First-principles data

## orthorhombic NbON (space group No. 59)
r2SCAN+D4 results
volume of the unit cell: 72.18 Å³
number of formula units Z: 2

## hexagonal InPdSr (space group No. 189)
r2SCAN results
unit-cell volume: 223.7 Å³
number of formula units Z: 3

## rhombohedral CaSO4 (space group No. 160)
r2SCAN results
unit cell volume (hexagonal axes): 231.8 Å³
number of formula units Z: 3

## orthorhombic Hf2N2Po (space group No. 71)
r2SCAN+rVV10 results
conventional cell volume: 195.8 Å³
number of formula units Z: 2
volume per atom: 19.58 Å³

## 2-MnP4
LDA results
unit cell volume: 139.5 Å³
number of formula units Z: 2
volume per atom: 13.95 Å³

## triclinic BiTlNa2I3Br3 (space group No. 1)
PBEsol results
volume of the unit cell: 370.5 Å³
number of formula units Z: 1

## monoclinic BiLaCs2S4 (space group No. 10)
r2SCAN results
unit-cell volume: 254.4 Å³
number of atoms in the cell: 8

## Sr (space group Fm-3m)
WC results
cell volume V: 207.9 Å³
number of atoms in the cell: 4
volume per atom: 51.99 Å³

## orthorhombic LiC (space group No. 71)
LDA results
conventional cell volume (Z = 4): 86.13 Å³

## triclinic C22H12S4 (space group No. 2)
r2SCAN+rVV10 results
remark: doubtful: the cell isn't fully relaxed
volume of the unit cell: 812.8 Å³
number of formula units Z: 2

## Y2Zn17 (space group R-3m)
r2SCAN results
cell volume (hexagonal axes, Z = 3): 880.6 Å³
volume per atom: 15.45 Å³

## orthorhombic Zr2Hf2CN3 (space group No. 65)
PET-OMAD-S (machine-learned potential) results
cell volume (Z = 2): 188.7 Å³

## cubic Ti2SrBaO6 (space group No. 225)
PBE results
cell volume: 510.7 Å³
number of atoms in the cell: 40
volume per atom: 12.77 Å³

## trigonal Al5Sc2BN8 (space group No. 156)
SevenNet-0 (machine-learned potential) results
conventional cell volume (Z = 1): 175.9 Å³

## zinc blende Sn0.5Ge0.5
GFN1-xTB (tight binding) results
unit cell volume: 226.2 Å³
number of atoms in the cell: 8
volume per atom: 28.28 Å³

## NiIn2SnO6 (space group R3)
PBEsol results
volume of the unit cell (hexagonal axes): 354.3 Å³
number of atoms in the cell: 30

## cubic Laves phase Ir2Nd
optB86b-vdW results
volume of the conventional unit cell (24 atoms): 446.4 Å³

## orthorhombic PbZnCu2S4 (space group No. 40)
PBEsol results
conventional cell volume: 638.6 Å³
number of atoms in the cell: 32

## trigonal Co2LiO3 (space group No. 164)
r2SCAN+U+rVV10 results
cell volume (Z = 1): 53.88 Å³

## monoclinic Sn2ZrO6 (space group No. 14)
r2SCAN+rVV10 results
volume of the conventional unit cell (36 atoms): 437.4 Å³

## zinc blende InP
PBE results
volume of the unit cell (Z = 4): 211.6 Å³

## orthorhombic K4Cl3Br (space group No. 47)
PBE results
conventional cell volume: 236.5 Å³
number of formula units Z: 1

## anti-Ruddlesden-Popper Sr4P2O (space group No. 139)
r2SCAN+rVV10 results
conventional cell volume (Z = 2): 365.1 Å³

## orthorhombic Au5Pd (space group No. 65)
r2SCAN results
cell volume V: 204.7 Å³
number of formula units Z: 2

## tetragonal Co4Fe3Si (space group No. 123)
PBEsol results
conventional cell volume: 86.30 Å³
number of atoms in the cell: 8

## hexagonal close-packed Re
r2SCAN results
conventional cell volume (2 atoms): 29.36 Å³

## tetragonal CoTi2 (space group No. 139)
LDA results
conventional cell volume: 79.67 Å³
number of atoms in the cell: 6

## tetragonal Sn3HfO8 (space group No. 111)
r2SCAN results
cell volume V: 135.9 Å³
number of atoms in the cell: 12
volume per atom: 11.32 Å³

## orthorhombic IrCa3Si3 (space group No. 44)
r2SCAN results
volume of the unit cell (14 atoms): 319.8 Å³

## CaNb6Ga (space group Cmcm)
r2SCAN results
unit-cell volume: 2550 Å³
number of atoms in the cell: 128

## SnSbAsSe (space group R3m)
r2SCAN+rVV10 results
volume of the unit cell (hexagonal axes, Z = 3): 424.9 Å³
volume per atom: 35.41 Å³

## orthorhombic MgK2S2 (space group No. 72)
HSE06 results
unit-cell volume: 556.6 Å³
number of atoms in the cell: 20